Computed values

PbCdZnO4 (Imma) / r2SCAN+SOC / SOC-induced valence-band spin splitting: 0.00 meV / valence-band spin-splitting strength α_v: 0.00 eV Å / CB spin splitting: 0.00 meV / conduction-band spin-splitting constant α: 0.00 eV Å